Computed values

[PBEsol] Sc2Ti6N7 (Fm-3m): density = 5.08 g/cm³, energy above competing phases = 32 meV/atom, states at Fermi level = 0.38 per eV per atom
[r2SCAN] Ac3InN (Pm-3m): density = 8.74 g/cm³, energy above competing phases = -81 meV/atom, cohesive energy = 4.40 eV/atom, states at Fermi level = 0.39 per eV per atom
[r2SCAN+rVV10] amorphous Ti68La32 oxide (remark: a learned potential made the glass): density = 4.928 g/cm³, Young's modulus = 107.873 GPa, mean coordination of the cations = 6.481, mean bond length = 2.187 Å, formation energy = -3.514 eV/atom
[r2SCAN+U] GeLa2MgO6 (R3): density = 6.64 g/cm³, energy above competing phases = 44 meV/atom
[r2SCAN] AlN3 (C2): density = 0.43 g/cm³, energy above competing phases = 1370 meV/atom, cohesive energy = 3.94 eV/atom
[r2SCAN] Li4Sb2Sr (R-3m): density = 3.660 g/cm³, mean distance to the nearest neighbour = 2.866 Å, lattice constant a = 4.712 Å, lattice constant c = 25.41 Å, mean distance from the Sb site to its 7 nearest neighbours = 2.865 Å
[r2SCAN] Ca2Ga4SiZn3 (P-4m2): density = 5.20 g/cm³
[r2SCAN] GaLuO3 (R-3): density = 8.44 g/cm³, energy above competing phases = 121 meV/atom, cohesive energy = 6.02 eV/atom [measured: GaLuO3 (phase not stated): density = 8.8 g/cm³]
[r2SCAN] Cr0.125Hf0.875O2 (P21/c), disordered solid solution: density = 9.51 g/cm³
[r2SCAN+rVV10] La3AlSi2 (Cmcm): density = 5.17 g/cm³, energy above competing phases = 2 meV/atom, cohesive energy = 5.07 eV/atom, states at Fermi level = 0.39 per eV per atom
[r2SCAN] CuGaTeS (Cc): density = 5.38 g/cm³, energy above competing phases = 40 meV/atom, cohesive energy = 3.48 eV/atom
[PBEsol] Al6FeMn3 (Amm2): density = 5.046 g/cm³, mean distance to the nearest neighbour = 2.465 Å, lattice constant a = 4.198 Å, lattice constant b = 4.199 Å, lattice constant c = 14.28 Å, mean distance from Fe to its 8 nearest neighbours = 2.486 Å
[r2SCAN+D3(BJ)] NbSn2S6 (C2/m): density = 4.334 g/cm³, mean distance to the nearest neighbour = 2.506 Å, lattice constant a = 13.34 Å, lattice constant b = 3.555 Å, lattice constant c = 8.671 Å, β of the conventional cell = 103.2 °
[r2SCAN+rVV10] BiLaO6Sb (P2/c): density = 6.92 g/cm³, energy above competing phases = 84 meV/atom, cohesive energy = 5.03 eV/atom
[r2SCAN] half-Heusler PdSbY: density = 7.41 g/cm³, energy above competing phases = -141 meV/atom, cohesive energy = 4.83 eV/atom
[r2SCAN+rVV10] HfSe3Ti (R-3): density = 6.84 g/cm³, energy above competing phases = 83 meV/atom, cohesive energy = 5.31 eV/atom, states at Fermi level = 0.20 per eV per atom
[r2SCAN+rVV10] Cu3FeS8 (R-3): density = 4.61 g/cm³, energy above competing phases = 11 meV/atom, cohesive energy = 3.79 eV/atom, states at Fermi level = 0.36 per eV per atom [measured: Cu3FeS8 (fukuchilite, pyrite group, Pa-3): density = 4.8 g/cm³ (calculated from X-ray cell)]
[r2SCAN+rVV10] delafossite silver indium oxide: density = 7.26 g/cm³, energy above competing phases = -22 meV/atom, cohesive energy = 4.15 eV/atom
[r2SCAN] Hf2O (P-3m1): density = 13.49 g/cm³, cohesive energy = 7.04 eV/atom, states at Fermi level = 0.214 per eV per atom
[r2SCAN] AsCd2I (I-42d): density = 5.20 g/cm³, cohesive energy = 1.96 eV/atom
[r2SCAN] PbSnTe2 (R-3m): density = 7.17 g/cm³, energy above competing phases = 6 meV/atom, cohesive energy = 3.03 eV/atom
[r2SCAN] InN5Ti4 (R-3m): density = 6.18 g/cm³, energy above competing phases = 153 meV/atom, cohesive energy = 5.95 eV/atom, states at Fermi level = 0.36 per eV per atom
[r2SCAN] Hf11Nb5N16 (Cm): density = 11.61 g/cm³, energy above competing phases = 45 meV/atom, cohesive energy = 7.32 eV/atom, states at Fermi level = 0.26 per eV per atom
[r2SCAN] Bi2Pd8Sb (C2/m): density = 12.00 g/cm³, energy above competing phases = 28 meV/atom, cohesive energy = 3.92 eV/atom, states at Fermi level = 0.42 per eV per atom